DFT results

compound & functional & remark & result \\
\hline
SnTe(110)/CuGaS₂(110) interface & r2SCAN+rVV10 & - & work of separation 0.492 J/m²; shortest distance across 2.67 Å; interface dipole -0.623 eV \\
SrHBr(001)/Rb₂S₅(001) interface & r2SCAN+rVV10 & - & work of separation 0.212 J/m²; shortest distance across 3.18 Å; interface dipole 0.519 eV \\
V₂AlC(0001)/CsAuCl₃(112) interface & r2SCAN+rVV10 & this method failed a lab check: work of separation & work of separation 2.97 J/m² \\